r2SCAN+rVV10 gives Ba6Bi3N2 in I4/mmm a density of states within about 0.4 eV of the Fermi level of 1.161 states/eV per atom.
HSE predicts that Mg₂BeZn₂Te₅ in I-4m2 (-1.6% uniaxial strain along [110]) has a volume of 29.1 Å³/atom.